Computed values

- cubic RbKO (F4̄3m, no. 216): PET-OMat-S (machine-learned potential) lowest ω_opt(Γ) (< 0 if imaginary) 124.8 cm^-1
- triclinic PdSe₂Br₆ (P1̄, no. 2), at a pressure of 4 GPa: rev-vdW-DF2 lowest ω_opt(Γ) (< 0 if imaginary) 45.78 cm^-1
- Sc4SnBiO (Cmcm): DFT (r2SCAN) bulk resistivity times mean free path along the axis where the product is largest 38.4 ×10⁻¹⁶ Ω m², transport spin polarization Pt 3 %
- Au3AsS3 (R3c), at 300 K: DFT (r2SCAN) cubic-to-harmonic force ratio in percent at classical thermal displacements 20, 4ph percentage of the scattering rate of heat-carrying modes 30, coherence contribution to lattice thermal conductivity in percent 10
- rhombohedral Li₃Cu₂Ge₂ (R3̄m, no. 166): DFT (r2SCAN) CIE 1976 lightness 74, a* coordinate in CIELAB color space 15, colour coordinate b* 11, C* 19
- tetragonal LaScCu₂O₂Te₂ (P4mm, no. 99), fixed YScCu₂O₂Te₂ cell: hybrid DFT (HSE06) calculated minimum direct band gap 1.988 eV
- tetragonal Tl₂PdF₄ (I4/mmm, no. 139): DFT (r2SCAN) mh (∥ ab) 2.5 m_0, hole effective mass along the c axis 5.8 m_0
- tetragonal Sr₂Gd₂Ge₂O (I4/mmm, no. 139): DFT (r2SCAN) number of electrons in occupied 4p states per Ge atom 3.8, occupied Ge 4p band center relative to the Fermi level -1.42 eV, number of electrons in occupied 2p states per O atom 4.9, occupied O 2p band center relative to the Fermi level -5.47 eV